Calculated properties

Within DFT (r2SCAN), CaPd4Al6 (P-6m2) is found to have a daylight through a 10 nm film of 34 %, a width of hyperbolic range of 0.00 eV and a mean interband ε2 from 800 to 2500 nm of 55.

Within HISS, VRuCoSi3 (R3m) is found to have a calculated band gap of 0.0 eV.

Within DFT (r2SCAN), YPdSi (Imm2) is found to have a volume of 19 Å³ per atom.

Within SCAN+rVV10, BiInTe3 (R3m) is found to have a volume of 33 Å³ per atom.

BiSnBS4 (P21) was studied in r2SCAN+rVV10 with HSE06 band edges, where its p type limit above valence band equals 0.66 eV and its n type limit below conduction band equals 0.91 eV.

LaFeGa4 (Cmcm) was studied in DFT (r2SCAN), where its formation energy equals -0.4 eV per atom.

The (10-1) surface of Gd2SiO5 (P21/c) (ending in O over 2 O) was studied in DFT (r2SCAN), where its surface energy equals 0.9 J/m².

A (001)-oriented surface of Ag2B2Se3S (C2) (terminated by Se over B, from the bulk band edges) was studied in DFT (r2SCAN), where its surface electron affinity equals 3.6 eV.

Ge2Te3 (P-31m) was studied in hybrid DFT (HSE06), where its calculated least direct gap equals 0.90 eV.

MnSnF6 (Fm-3m) was studied in r2SCAN+U, where its electron density of states mass equals 0.59 m_e, its effective density of conduction states at 300 K equals 1.1e+19 per cm³, its distance to the next conduction band of its spin equals 1.40 eV, its hole mass equals 1.9 m_e, its hole density of states mass equals 3.5 m_e and its effective density of valence states at 300 K equals 1.6e+20 per cm³.

NiInTeO6 (P42nm) (at 300 K) was studied in r2SCAN+U, where its frequency below which heat is carried (50%) equals 84 cm-1 and its frequency below which heat is carried (90%) equals 193 cm-1.

CaAu2Si2 (I4/mmm) was studied in DFT (r2SCAN), where its density of states within about 0.2 eV of the Fermi level equals 0.259 states/eV per atom.